Calculated properties

half-Heusler VCoSn (F-43m) / PET-OMat-S (machine-learned potential) / unit cell volume: 195.5 Å³ / number of atoms in the cell: 12
Ba3Hf3Sb5P (Cm) / r²SCAN / unit cell volume: 744.0 Å³ / number of atoms in the cell: 24
Sc2RuAl3 (P63/mmc) / r2SCAN+rVV10 / unit cell volume: 204.8 Å³ / number of formula units Z: 2 / volume per atom: 17.07 Å³
K2Mg(CO3)2 (R-3m) / LAK / unit cell volume (hexagonal axes): 392.4 Å³ / number of formula units Z: 3